Simulation summary

| crystal | space group | case | theory | remark | result |
|---|---|---|---|---|---|
| GaZnSr$_{2}$N | P2$_{1}$/m, No. 11 | - | DFT-r2SCAN | - | volume scaling exponent of the magnetic moment 0.14; B 42.3 GPa |
| monoclinic Al$_{2}$SrO$_{4}$ | - | (001) facet, Sr termination above O and, on the other side, O termination above Al | DFT-r2SCAN | - | γ$_{avg}$ 1.35 J m-2; occupied surface-state energy referenced to the valence band top 0.89 eV; energy of the lowest unoccupied surface state below the CBM 0.50 eV; average isotropic surface stress (positive = tensile) -0.1 N/m |
| amorphous Si13In10As6S71 | - | - | r²SCAN+rVV10 | a learned potential made the glass | volumetric mass density 2.648 g/cm^3; modulus of elasticity 14.740 GPa; mean coordination number 2.717; average bond length 2.284 Å; energy of formation -0.375 eV atom⁻¹ |
| Cr$_{3}$Ta$_{4}$C$_{7}$ | R3, No. 146 | - | r²SCAN+rVV10 | - | electronic DOS in a window of about ±0.4 eV centered on the Fermi energy 0.265 states/eV per atom; spin polarization near E$_{F}$ 12.22 %; maximum spin magnetic moment on a single atom 2.337 Bohr magnetons |
| Pt$_{2}$NiTa | I4/mmm, No. 139 | - | DFT-r2SCAN | - | calculated electronic band gap E$_{g}$ with SOC included 0.00 eV |
| K2TbPuTe4 | P2/m | - | DFT-HSE06 | 4f levels left out | calculated bandgap energy 1.9 eV |
| montebrasite (LiAlPO$_{5}$H) | - | electrons in the conduction band | HSE06 + SOC | - | S (900 K, doping 1e+18 cm⁻³) -549 uV/K; S (900 K, doping 1e+19 cm⁻³) -352 uV/K; S (900 K, doping 1e+20 cm⁻³) -168 uV/K |
| SnAg$_{4}$Mg | C2/m, No. 12 | - | DFT-r2SCAN | - | optical reflectivity R at 450 nm 72 %; optical reflectivity R at 550 nm 78 %; optical reflectivity R at 633 nm 78 %; optical reflectivity R at 650 nm 78 % |
| tetragonal diiron boride (001) on top of cubic RuGe(100) | - | - | r²SCAN+rVV10 with HSE06 band edges | this method failed a lab check: a barrier's change between two metals on one substrate | n-type barrier height 0.30 eV; p-type barrier height 0.25 eV |
| Sn$_{4}$Cu$_{4}$Ca$_{3}$ | Immm, No. 71 | - | DFT-r2SCAN | - | calculated electronic band gap E$_{g}$ with SOC included 0.00 eV |
| CuAgAl2O4 | P-6m2 | 1 + 1 superlattice | DFT (LDA) | doubtful: it includes the strain energy of another functional's geometry | ΔE$_{f}$ -2.3 eV atom⁻¹ |
| RhFeTi$_{2}$ | P4/mmm, No. 123 | - | DFT-r2SCAN | - | rhodium electric field gradient (V$_{zz}$) -1.23 ×10²¹ V/m²; rhodium electric field gradient (EFG) asymmetry parameter 0.00 |